Simulation summary

r2SCAN run on intermetallic Ti4Fe3Co (Pmmm) finished: CIELAB lightness L* = 78, colour parameter a* = 2, colour coordinate b* = 0.00, C* value in CIELAB color space = 2
r2SCAN+U+rVV10 run on PbFeBr5 (C2/c) finished: ΔE to next VB (same spin) = 0.60 eV
PBE0 run on BN (F-43m), C on B's site finished: metastable donor level (+/0) above Ev = 5.66 eV, metastable acceptor level (0/-) above Ev = 5.39 eV
r2SCAN+U run on KSrMnO4 (P212121) finished: net magnetization = 0.29 μB/atom
SevenNet-l3i5 (machine-learned potential) run on copper vanadium oxide CuVO3 (Im-3), -1% biaxial strain in the (001) plane finished: E(ε) − E(0) = 0.233 meV atom⁻¹, average in-plane normal stress (+ tensile, − compressive) = -2.070 GPa
r2SCAN run on intermetallic HfNi2Pt (Cmcm) finished: CIELAB lightness L* = 81, colour parameter a* = 0.00, colour coordinate b* = 1, C* value in CIELAB color space = 1
r2SCAN run on hafnium zirconium oxide HfZrO4 (P-4m2), at 300 K finished: phononic part of the thermal conductivity = 3.5 W/(m K), κ_lat without phonon-isotope scattering = 3.5 W/(m K), κ_lat (grain size 100 nm) = 3.4 W/(m K), lattice thermal diffusivity (D_lat) = 1.3 mm²/s, constant-volume volumetric heat capacity ρc_v = 2.81 MJ/(m³ K), anharmonic phonon line width in % of frequency (heat-capacity-weighted average) = 7.1
HSE06 run on TiTa3CN3 (P4mm) finished: calculated band gap = 0.00 eV
r2SCAN run on KSn2P3O12 (R-3) finished: rms displacement of K along c at 298 K = 0.088 Å, square root of the mean-square displacement (MSD) of K along an axis normal to c at 298 K = 0.200 Å, rms displacement of Sn along c at 298 K = 0.059 Å, square root of the mean-square displacement (MSD) of Sn along an axis normal to c at 298 K = 0.066 Å, rms displacement of P along c at 298 K = 0.067 Å, square root of the mean-square displacement (MSD) of P along an axis normal to c at 298 K = 0.068 Å
r2SCAN+rVV10 run on Tb7RhBr12 (R-3) (remark: has imaginary modes) finished: wavenumber of the most imaginary phonon mode = -33 cm-1
r2SCAN run on intermetallic Ti2Ni3Sn2 (R3m) finished: average net Bader charge per Ti atom = 1.38 e, average net Bader charge per Ni atom = -0.81 e, average net Bader charge per Sn atom = -0.17 e
HSE06 run on wadeite-type SnRb2Si3O9 finished: ε∞ = 2.61, index of refraction (n) = 1.62, refractive index anisotropy (Δn) = 0.008, optical reflectivity at photon energies below Eg = 0.055, electronic polarisability = 17.9 Å³ per formula unit